Simulation summary

Ta₂V₀.₉₁₇Mg₀.₀₈₃O₆ (space group P4₂/mnm, #136), statistically disordered mixed crystal | r²SCAN+U | mean nearest neighbour distances (V–O) 2.12 Å | mean nearest neighbour distances (Mg–O) 2.10 Å
Bi₄Ge₀.₇Sn₀.₃Te₇ (space group P3̄m1, #164), statistically disordered mixed crystal | r²SCAN+rVV10 | mean nearest neighbour distances (Ge–Te) 3.02 Å | mean nearest neighbour distances (Sn–Te) 3.12 Å
(Mg₀.₉₂₈₅Mn₀.₀₇₁₅)₂Si (space group Fm3̄m, #225), statistically disordered mixed crystal | r²SCAN | mean nearest neighbour distances (Mg–Si) 2.74 Å | mean nearest neighbour distances (Mn–Si) 2.67 Å
Zr₀.₆₂₅Ti₀.₃₇₅O₂ (space group P2₁/c, #14), statistically disordered mixed crystal | r²SCAN | mean nearest neighbour distances (Zr–O) 2.15 Å | mean nearest neighbour distances (Ti–O) 2.08 Å
PbTeS (S content 25.7%) (space group Fm3̄m, #225), statistically disordered mixed crystal | r²SCAN+rVV10 | mean nearest neighbour distances (Pb–Te) 3.23 Å | mean nearest neighbour distances (Pb–S) 3.07 Å
SrW0.5Mo0.5O4 (space group I41/a), random alloy | r²SCAN | mean nearest neighbour distances (W–O) 1.79 Å | mean nearest neighbour distances (Mo–O) 1.77 Å
Cu₂Zn₀.₂₅Co₀.₇₅GeS₄ (space group I4̄2m, #121), statistically disordered mixed crystal | r²SCAN | mean nearest neighbour distances (Zn–S) 2.34 Å | mean nearest neighbour distances (Co–S) 2.29 Å